Simulation summary

crystal	symmetry	case	theory	result
Sc11Zn4Al9	Cmmm	-	r2SCAN	plasma frequency 2.45 eV; RMS Fermi velocity 2.97 ×10⁵ m/s; product of electrical resistivity ρ and carrier mean free path λ 27.9 ×10⁻¹⁶ Ω m²; minimum plasma frequency 1.55 eV; maximum Drude plasma frequency 3.48 eV; ρλ product along the best axis 16.1 ×10⁻¹⁶ Ω m²
Hf2TiO6	P42/mnm	-	r2SCAN	κ_L along a at 300 K (BTE, r2SCAN) 7.02 W/m·K; lattice thermal cond. κ_latt ∥ b (T = 300 K, r2SCAN, Boltzmann eq.) 7.02 W/m·K; lattice thermal conductivity κ_L in the c direction at 300 K from the phonon BTE with the r2SCAN functional 8.26 W/m·K; Λ_50 at 300 K (phonon BTE, r2SCAN) 19.7 nm; κ_L (avg., isotopically pure, 300 K, r2SCAN-BTE) 7.48 W/m·K; τ_4ph⁻¹/τ_tot⁻¹ for heat-carrying modes (r2SCAN-BTE, T = 300 K) 11.4 %
TiSnS4	P3m1, #156	-3% biaxial strain in the (0001) plane, other dimensions held	rVV10	strain energy 21.03 meV atom⁻¹; mean in-plane stress (negative in compression) -5.487 GPa
Sc4GaN5	C2/m, #12	-	HISS	calculated energy gap 2.04 eV
CaMg2Au2Ga2	R-3m, #166	-	r2SCAN	rigidity modulus 35.5 GPa; elastic modulus 90.0 GPa; Poisson ratio (ν) 0.27; calculated density 7.18 g/cc; bulk modulus (K) 58.5 GPa; universal anisotropy index A^U 0.79
HfZr2Ni4Bi4	I-42m	-	r2SCAN	highest LO frequency of the IR-active modes 236 1/cm
Mg2FeRuAs2	C2/m	-	r2SCAN	magnetic moment per atom 0.00 μ_B/atom
Ba(PF6)2	P-4m2	-	r2SCAN+rVV10	calculated energy gap 8.55 eV